Task: estimate the r2SCAN result for trigonal Ce₂(CN₂)N₂ (space group #164).
Answer: vib. entropy (50 K) 9.1 J/(mol K), vib. entropy (100 K) 37.1 J/(mol K), vib. entropy (200 K) 95.9 J/(mol K), vib. entropy (298 K) 143.5 J/(mol K), vib. entropy (600 K) 243.6 J/(mol K) and vib. entropy (1000 K) 325.5 J/(mol K)

Task: estimate the r2SCAN result for Ca2Ag4In5 (space group Immm).
Answer: hull distance 67 meV per atom, crystal binding energy relative to isolated atoms 2.79 eV atom⁻¹, total density of states (TDOS) at EF 0.34 per eV per atom, bare Sommerfeld coefficient 8.7 mJ/(mol K²) and density 7.10 g/cm³

Task: estimate the r2SCAN result for tetragonal Nb₂MnFe₅B₂ (space group #127).
Answer: hull distance 179 meV per atom, crystal binding energy relative to isolated atoms 5.34 eV atom⁻¹, total density of states (TDOS) at EF 0.68 per eV per atom, bare Sommerfeld coefficient 16.0 mJ/(mol K²) and density 8.13 g/cm³

Q: What does PBEsol+DMFT give for cubic BaSrTiNbO₆ (space group #216)?
A: The Sommerfeld constant is 8.48 mJ/(mol K²).